C15H19NO3 (space group P21) | r2SCAN+SOC | spin splitting ΔEVB: 0.00 meV | spin splitting ΔCB: 0.00 meV
rubidium potassium sodium telluride (RbKNa2Te2) (space group P4mm) | r2SCAN+SOC | spin splitting ΔEVB: 0.00 meV | spin splitting ΔCB: 0.00 meV
yttrium tantalum oxide (YTaO4) (space group P21/c) | r2SCAN+SOC | spin splitting ΔEVB: 0.00 meV | valence-band spin-splitting coefficient α: 0.00 eV Å | spin splitting ΔCB: 0.00 meV | CB spin-splitting coefficient α: 0.00 eV Å
lead niobium vanadium oxide (PbNbVO6) (space group P3) | r2SCAN+SOC | spin splitting ΔEVB: 0.00 meV | spin splitting ΔCB: 55 meV
cesium protactinium antimonide (CsPaSb2) (space group R-3m) | r2SCAN+SOC | spin splitting ΔEVB: 0.00 meV | valence-band spin-splitting coefficient α: 0.00 eV Å | spin splitting ΔCB: 0.00 meV | CB spin-splitting coefficient α: 0.00 eV Å
barium lanthanum aluminum oxide (BaLaAlO4) (space group P21/m) | r2SCAN+SOC | spin splitting ΔEVB: 0.00 meV | valence-band spin-splitting coefficient α: 0.00 eV Å | spin splitting ΔCB: 0.00 meV | CB spin-splitting coefficient α: 0.00 eV Å
intermetallic K2HgSn (space group Cmcm) | r2SCAN+SOC | spin splitting ΔEVB: 0.00 meV | valence-band spin-splitting coefficient α: 0.00 eV Å | spin splitting ΔCB: 0.00 meV | CB spin-splitting coefficient α: 0.00 eV Å
BeBr2 (space group Ibam) | r2SCAN+SOC | spin splitting ΔEVB: 0.00 meV | valence-band spin-splitting coefficient α: 0.00 eV Å | spin splitting ΔCB: 0.00 meV | CB spin-splitting coefficient α: 0.00 eV Å
calcium indium telluride (CaIn2Te4) (space group Cccm) | r2SCAN+SOC | spin splitting ΔEVB: 0.00 meV | valence-band spin-splitting coefficient α: 0.00 eV Å | spin splitting ΔCB: 0.00 meV | CB spin-splitting coefficient α: 0.00 eV Å
CaZrO3 (space group R-3c) | r2SCAN+SOC | spin splitting ΔEVB: 0.00 meV | valence-band spin-splitting coefficient α: 0.00 eV Å | spin splitting ΔCB: 0.00 meV | CB spin-splitting coefficient α: 0.00 eV Å
AlSr3HO4 (space group I4/mcm) | r2SCAN+SOC | spin splitting ΔEVB: 0.00 meV | valence-band spin-splitting coefficient α: 0.00 eV Å | spin splitting ΔCB: 0.00 meV | CB spin-splitting coefficient α: 0.00 eV Å
radium zinc oxide (RaZnO2) (space group P3121) | r2SCAN+SOC | spin splitting ΔEVB: 3 meV | spin splitting ΔCB: 0.00 meV
strontium tungsten oxide (Sr5W3O14) (space group Cc) | r2SCAN+SOC | spin splitting ΔEVB: 0.00 meV | spin splitting ΔCB: 22 meV | CB spin-splitting coefficient α: 0.23 eV Å
Y2GeCl2 (space group R-3m) | r2SCAN+SOC | spin splitting ΔEVB: 0.00 meV | valence-band spin-splitting coefficient α: 0.00 eV Å | spin splitting ΔCB: 0.00 meV | CB spin-splitting coefficient α: 0.00 eV Å
ScAcGeO5 (space group C2/c) | r2SCAN+SOC | spin splitting ΔEVB: 0.00 meV | valence-band spin-splitting coefficient α: 0.00 eV Å | spin splitting ΔCB: 0.00 meV | CB spin-splitting coefficient α: 0.00 eV Å
sodium palladium oxide (Na2PdO3) (space group C2/m) | r2SCAN+SOC | spin splitting ΔEVB: 0.00 meV | valence-band spin-splitting coefficient α: 0.00 eV Å | spin splitting ΔCB: 0.00 meV | CB spin-splitting coefficient α: 0.00 eV Å
Na2SO4·8H2O (space group P-1) | r2SCAN+SOC | spin splitting ΔEVB: 0.00 meV | valence-band spin-splitting coefficient α: 0.00 eV Å | spin splitting ΔCB: 0.00 meV | CB spin-splitting coefficient α: 0.00 eV Å
K2SeS5 (space group P1) | r2SCAN+SOC | spin splitting ΔEVB: 0.00 meV | valence-band spin-splitting coefficient α: 0.06 eV Å | spin splitting ΔCB: 71 meV
C9H9N3O6RbS2V (space group P-1) | r2SCAN+SOC | spin splitting ΔEVB: 0.00 meV | valence-band spin-splitting coefficient α: 0.00 eV Å | spin splitting ΔCB: 0.00 meV | CB spin-splitting coefficient α: 0.00 eV Å
Li2Be2O3 (space group C2/c) | r2SCAN+SOC | spin splitting ΔEVB: 0.00 meV | valence-band spin-splitting coefficient α: 0.00 eV Å | spin splitting ΔCB: 0.00 meV | CB spin-splitting coefficient α: 0.00 eV Å
Re2SeS3 (space group P-1) | r2SCAN+SOC | spin splitting ΔEVB: 0.00 meV | valence-band spin-splitting coefficient α: 0.00 eV Å | spin splitting ΔCB: 0.00 meV | CB spin-splitting coefficient α: 0.00 eV Å
yttrium cobalt oxide (YCo3O6) (space group C2/m) | r2SCAN+SOC | spin splitting ΔEVB: 0.00 meV | valence-band spin-splitting coefficient α: 0.00 eV Å | spin splitting ΔCB: 0.00 meV | CB spin-splitting coefficient α: 0.00 eV Å
Au2Tl2P2Se6 (space group C2/m) | r2SCAN+SOC | spin splitting ΔEVB: 0.00 meV | valence-band spin-splitting coefficient α: 0.00 eV Å | spin splitting ΔCB: 0.00 meV | CB spin-splitting coefficient α: 0.00 eV Å
C8H24Cl4N2Pb (space group Cmc21) | r2SCAN+SOC | spin splitting ΔEVB: 8 meV | valence-band spin-splitting coefficient α: 0.23 eV Å | spin splitting ΔCB: 170 meV | CB spin-splitting coefficient α: 1.3 eV Å